Simulation summary

r2SCAN+rVV10 run on Tl4U3PuSe8 in R-3m finished: energy above hull = 4 meV/atom, cohesive energy = 4.55 eV/atom, density = 8.33 g/cm³, formation energy with spin-orbit coupling = -1.187 eV/atom
r2SCAN run on Tl5NpO6 in C2/m finished: energy above hull = 60 meV/atom, cohesive energy = 4.15 eV/atom, density = 9.54 g/cm³, formation energy with spin-orbit coupling = -1.466 eV/atom
r2SCAN+U run on β-iron(II) molybdate in C2/m finished: energy above hull = 19 meV/atom, density = 4.33 g/cm³; vs measured: density 4.368 g/cm³ (β (MnMoO4 type, monoclinic), X-ray density)
r2SCAN run on Sr2Zn(SeO3)3 in P-1 finished: energy above hull = 0.0 meV/atom, cohesive energy = 4.32 eV/atom, density = 4.55 g/cm³
r2SCAN run on CaGdO(BO3) in Pnma finished: energy above hull = 0.0 meV/atom, cohesive energy = 6.71 eV/atom, density = 4.88 g/cm³
r2SCAN+U run on Ba2ScMoO6 in P4_2/mnm finished: energy above hull = 0.0 meV/atom, density = 6.17 g/cm³
r2SCAN run on Ca2La3Si3O13 in P6_3/m finished: energy above hull = 57 meV/atom, cohesive energy = 6.56 eV/atom, density = 4.55 g/cm³
r2SCAN run on Tl2AuF8 in C2/m finished: energy above hull = 59 meV/atom, cohesive energy = 3.02 eV/atom, density = 8.03 g/cm³, formation energy with spin-orbit coupling = -1.664 eV/atom
r2SCAN+rVV10 run on C4H6PtS6 in P2_1/c finished: energy above hull = 102 meV/atom, cohesive energy = 4.17 eV/atom, density = 2.98 g/cm³, formation energy with spin-orbit coupling = -0.086 eV/atom
r2SCAN run on KNa2Zn2F7 in I4/mmm finished: energy above hull = 45 meV/atom, cohesive energy = 3.79 eV/atom, density = 3.66 g/cm³
r2SCAN+rVV10 run on Ag6TaNbS8 in P-4m2 finished: energy above hull = 37 meV/atom, cohesive energy = 4.18 eV/atom, density = 4.52 g/cm³, formation energy with spin-orbit coupling = -0.509 eV/atom
r2SCAN run on Tl2TiF6 in P-3m1 finished: energy above hull = 0.0 meV/atom, cohesive energy = 4.57 eV/atom, density = 6.53 g/cm³, formation energy with spin-orbit coupling = -2.954 eV/atom
r2SCAN+U run on Mg3FeO4 in P2_1/m finished: energy above hull = 12 meV/atom, density = 4.19 g/cm³
r2SCAN+U run on HgCrNpO6 in C2/c finished: energy above hull = 85 meV/atom, density = 7.84 g/cm³
r2SCAN run on Na3Sb(BO3)(PO4) in P2_1/m finished: energy above hull = 51 meV/atom, cohesive energy = 4.90 eV/atom, density = 3.34 g/cm³, formation energy with spin-orbit coupling = -2.185 eV/atom
r2SCAN+rVV10 run on RbPbBeBr5 in C2/c finished: energy above hull = 66 meV/atom, cohesive energy = 3.19 eV/atom, density = 4.29 g/cm³, formation energy with spin-orbit coupling = -1.253 eV/atom